Simulation summary

r2SCAN+rVV10 with HSE06 band edges run on GeSb2Te4(0001) (R-3m)/TlInTe2(100) (I4/mcm) heterostructure finished: valence offset (film less substrate) = 0.887 eV, conduction offset (film less substrate) = 0.202 eV
PET-OMat-S (machine-learned potential) run on Zn2GeO4 in I-42m, no. 121 finished: lowest optical phonon at the zone centre (negative if imaginary) = 130.4 cm⁻¹, mean lattice thermal conductivity at 300 K = 17.98 W/(m K), lattice thermal conductivity across the c axis at 300 K = 15.64 W/(m K), lattice thermal conductivity along the c axis at 300 K = 22.66 W/(m K), mean lattice thermal conductivity at 300 K with a single isotope of each element = 18.83 W/(m K)
r2SCAN run on YWB4 in Pbam, no. 55, at 300 K finished: lattice thermal conductivity (a) = 37 W/(m K), lattice thermal conductivity (b) = 33 W/(m K), lattice thermal conductivity (c) = 54 W/(m K)
r2SCAN run on CuAl in Cmcm, no. 63 finished: shear modulus = 42.8 GPa, Young's modulus = 115 GPa, Poisson ratio = 0.35, density = 5.65 g/cm³, hydrostatic bulk modulus = 126 GPa, universal anisotropy index = 5.6; vs lab value: CuAl (body-centred orthorhombic): Young's modulus = 138 GPa; CuAl (body-centered orthorhombic): density = 5.13 g/cm³
G₀W₀@r2SCAN (with r2SCAN's spin-orbit coupling added) run on MgMoTeO6 in P21212, no. 18 finished: computed least direct gap by G0W0 with spin-orbit coupling = 5.04 eV, computed excess of the least direct gap over the band gap by G0W0 with spin-orbit coupling = 0.07 eV
r2SCAN+U run on RbNpWO6 in Imma finished: sizes of spin moments (with spin-orbit coupling, Np) = 1.68 μB
LAK run on Hf2CO in I41/amd finished: volume = 12.4 Å³ per atom
DD-r2SCANH with spin-orbit coupling run on tetragonal PtS, on the r2SCAN structure finished: computed band gap = 1.26 eV; vs lab value: band gap = 0.64 eV (thermal gap)
PBEsol run on kesterite Cu2ZnSnSe4 in I-4, +4.5% shear strain between [110] and [001] finished: lowest optical phonon at the zone centre (negative if imaginary) = 58.51 cm⁻¹
r2SCAN+rVV10 run on ZnFeAl2Te6 in P1, no. 1 finished: computed least direct gap = 0.93 eV
r2SCAN run on Na4P3 in Cmcm, no. 63, at 300 K finished: cubic forces at classical thermal displacements percent of harmonic = 26, four phonon percent of heat carrying phonons scattering = 12, tunnelling percent of conductivity = 17
r2SCAN run on Pd9InGa2 in P4/mmm, no. 123 finished: shear modulus = 38.8 GPa, Young's modulus = 108 GPa, Poisson ratio = 0.39, density = 11.1 g/cm³, hydrostatic bulk modulus = 171 GPa, universal anisotropy index = 3.2